Formula; Space group; System; Theory; Remark; Result
La3Te4; I-43d; -; r²SCAN+rVV10; -; states at Fermi level with spin-orbit coupling 0.88 per eV per atom
HfRh6Al5; Cmmm; (010) surface, 12.6 Å film; DFT (PBEsol); -; work function 4.97 eV
beta-Ni2As2O7; C2/m; neutral nickel monovacancy, Ni-rich; r²SCAN+U; Another defect let the crystal relax to a form that is 3 meV per atom lower, so the crystal is unstable at 0 K; change of net moment 0.0 μB
AgPt4; -; (101)-cut slab, about 10 Å thick ({531} on the underlying cubic axes), with Ni for the outermost Pt; hybrid DFT (HSE06); -; computed band gap 0.00 eV
In2Te2S; Imm2; electrons as charge carriers; r²SCAN + spin-orbit coupling; -; "highest power factor over relaxation time (300 K) 11 ×10¹⁰ W/(m K² s); highest power factor over relaxation time (600 K) 36 ×10¹⁰ W/(m K² s); highest power factor over relaxation time (900 K) 65 ×10¹⁰ W/(m K² s)"
Co3U2Si; P6_3/mmc; -; HSEsol; -; "density of states within about 0.4 eV of the Fermi level 0.397 states/eV per atom; spin polarisation near the Fermi level 11.67 %; largest spin moment on one atom 0.603 μB"
Nb5Hf2; I4/mmm; -; DFT (PBEsol); -; density of states within about 0.2 eV of the Fermi level 1.477 states/eV per atom
K2Rb4SbAs; P-6m2; -; r²SCAN+rVV10; -; "energy above hull 6 meV/atom; cohesive energy 1.87 eV/atom; density 3.00 g/cm³; formation energy with spin-orbit coupling -0.488 eV/atom"
InAl4P4Sb; R3m; -1.5% uniaxial strain along [11-20]; optB88-vdW; -; computed smallest direct gap 0.646 eV
C2H5Cl5GaP5; P21/c; -; r²SCAN+rVV10; -; "field gradient Vzz (Ga) 1.95 ×10²¹ V/m²; field gradient's asymmetry (Ga) 0.12; quadrupole coupling size (Ga) 8.08 MHz; highest NQR line (Ga) 4.05 MHz"
RbCd(CO3)F; P-6m2; (0001) surface, ending in RbF over CdCO3 and, on the other side, ending in CdCO3 over RbF; DFT (r2SCAN); -; "filled surface states above valence top 0.32 eV; empty surface states below conduction bottom 0.15 eV; mean tensile surface stress averaged over directions 1.0 N/m"
Rb2V3O8; P4bm; -; r²SCAN+U; -; bulk modulus 42 GPa
Co3O4; Fd-3m; -; RPBE; in its own antiferromagnetic order; net magnetic moment 0.00 μB/atom
MgNaSb; P4/nmm; tin substituting for antimony, 1 in 16; PET-OMat-S (machine-learned potential); -; substitution energy 1.07 eV
Ti3CrRh2; Cmmm; -; DFT (r2SCAN); -; "interband ε2 (3 eV) 17; interband ε2 (5 eV) 12"
NdBO3; Pnma; at 300 K; DFT (r2SCAN); -; "lattice thermal conductivity 3.8 W/(m K); isotopically pure lattice thermal conductivity 4.3 W/(m K); lattice thermal conductivity in 100 nm grains 3.0 W/(m K); lattice thermal diffusivity 1.6 mm²/s; isochoric heat capacity 2.34 MJ/(m³ K); heat capacity weighted anharmonic linewidth percent of frequency 2.9"
Al2Fe3Ge; P6_3/mmc; -; DFT (r2SCAN); -; "log moment slope with log volume 1.03; hydrostatic bulk modulus 142 GPa"
Ruddlesden-Popper Fe2Sr3O7; -; -; hybrid DFT (HSE06); -; computed gap of one spin 2.10 eV
AgLaSrSi3; Fmmm; -; DFT (r2SCAN); -; phonon-limited resistivity at 300 K 78.0 μΩ cm
CdSiP2; I-42d; lithium substituting for cadmium, in the growth that favours it most; r²SCAN with HSE06 band edges; -; formation energy with Fermi level in mid gap 0.26 eV
MgP2O6; C2/c; -; DFT (r2SCAN); -; "electron mass (at 20° from the normal to the bc plane) 0.49 m_e; electron mass (along b) 0.51 m_e; electron mass (at 20° from c) 0.57 m_e"
Bi12TiO20; I23; -; PBE+D3; -; formation energy -1.44 eV/atom
LiBe4BN4; Pmmn; -; DFT (r2SCAN); -; volume 6.7 Å³/atom
AlCm3TiS7; P6_3; -; DFT (r2SCAN); -; formation energy -1.96 eV/atom
PdSrS2; Cmcm; -; DFT (r2SCAN); -; distance to the next valence band 0.35 eV
SnPtSe4; P2/m; hole carriers; HSE06 + spin-orbit coupling; -; "Seebeck coefficient at 900 K (doping 1e+18 per cm³) 295 μV/K; Seebeck coefficient at 900 K (doping 1e+19 per cm³) 381 μV/K; Seebeck coefficient at 900 K (doping 1e+20 per cm³) 203 μV/K; Seebeck coefficient at 900 K (doping 1e+21 per cm³) 70 μV/K"
Th2Ge; I4/mcm; (101) face; DFT (r2SCAN); -; work function 2.97 eV
WCu2Se4; I-42m; at 300 K; r²SCAN+rVV10; -; "median speed (heat carriers along the best direction) 1.3 km/s; median lifetime (heat carriers along the best direction) 22 ps"
Ni2Fe; Cmcm; -; DFT (r2SCAN); -; volume 11.0 Å³/atom
VPd6Ga; P4/mmm; -; DFT (r2SCAN); -; "shear modulus 63.1 GPa; Young's modulus 169 GPa; Poisson ratio 0.34; density 10.8 g/cm³; hydrostatic bulk modulus 180 GPa; universal anisotropy index 1.3"
WSeS/Sb2Te3 van der Waals heterostructure; -; -; r²SCAN+rVV10 with HSE06 band edges; this method failed a lab check: barrier for holes; hole barrier from the lower sheet into the upper 0.701 eV
sarcopside-type Ni3P2O8; -; (100) face, top layer O, then NiPO2; r²SCAN+U; -; outer atoms move out from slab middle (O) -0.06 Å